intermetallic Dy$_2$IrAu (111) surface (No. 225) | DFT-r2SCAN | work function 3.25 eV
CaSiB (No. 187) | DFT-r2SCAN | absorption of a small sphere in water (400 to 700 nm) 14 μm²/μm³ | absorption of a small sphere in water (700 to 1350 nm) 17 μm²/μm³
lanthanum yttrium telluride La$_6$YTe$_8$ (No. 225) | r2SCAN+rVV10 | permittivity at 633 nm (ε1) 2.8 | permittivity at 633 nm (ε2) 3.0
Na3CrH7 (Cm) | r2SCAN shifted to the HSE06 gap | refractive index at 589 nm (nearly perpendicular to the ab plane) 1.75 | refractive index at 589 nm (along b) 1.82 | refractive index at 589 nm (at 4° from a) 1.82
copper fluoride CuF$_2$ (No. 12) | r2SCAN+U | electrons per atom (filled shells, Cu 3d) 9.1 | band centre from the valence band top (filled shells, Cu 3d) -2.71 eV | electrons per atom (filled shells, F 2p) 5.7 | band centre from the valence band top (filled shells, F 2p) -3.03 eV
Sr3CaS4 (Cmmm), (201) surface | DFT-r2SCAN | surface ionization energy 4.80 eV
Ba2InO3F (P4/nmm), electrons | r2SCAN with spin–orbit coupling | highest power factor over relaxation time (with a coefficient of at least 100 microvolt per K, 600 K) 8.5 ×10¹⁰ W/(m K² s)
copper mercury oxide Cu$_2$HgO$_4$ (No. 88), p-type transport | r2SCAN with spin–orbit coupling (remark: The undoped crystal's own electrons and holes change the coefficient by 10 μV/K or more up to 10²⁰ per cm³ at 600 K and up to 10²¹ at 900 K, and the second set's often at heavier doping and lower temperature too. Those values, of which some even have their sign reversed, hang on the gap, and on giving electrons and holes the same relaxation time. r2SCAN usually makes a gap too narrow. HSE06 gives these bands a gap of 1.58 eV) | Seebeck coefficient at 600 K (doping 1e+18 per cm³) -266 μV/K | Seebeck coefficient at 600 K (doping 1e+19 per cm³) -8 μV/K | Seebeck coefficient at 600 K (doping 1e+20 per cm³) 376 μV/K | Seebeck coefficient at 600 K (doping 1e+21 per cm³) 209 μV/K
Ba2Ge (Fm-3m), start: HSE06 | G₀W₀@HSE06 with spin-orbit coupling | computed band gap 0.54 eV
Heusler Co2NbAl (Fm-3m), (111) surface, ending in half a plane of Al over Co | DFT-r2SCAN | moment within spheres of topmost atoms (Co) 1.23 μB
KNaNp2Br8 (P-1) | r2SCAN+U | site moments (Np) 3.76 μB
Si$_2$N$_2$O (No. 36), $\mathrm{B_{Si}}$–$\mathrm{H_{i}}$ center | DFT-HSE06 (remark: B_Si–H_i(-2) is lower with its parts further apart) | binding energy (positive if they attract) (Fermi level at the conduction band's bottom) -0.68 eV